Calculated properties

crystal; space group; functional; remark; formation energy [eV/atom]; expt.
Cu₅S; C2/m; optB86b-vdW; doubtful: it includes the strain energy of another functional's geometry; 0.05; -
scheelite-type PbMoO₄; -; DFT-r2SCAN; -; -1.97; formation enthalpy = -1051.9 kJ/mol (wulfenite, 298.15 K)
BaLaMn₂S₅; P4/mmm; DFT-r2SCAN; doubtful: it includes the strain energy of another functional's geometry; -1.72; -
Nb3CoRu2Si3; Amm2; rSCAN; doubtful: it includes the strain energy of another functional's geometry; -0.64; -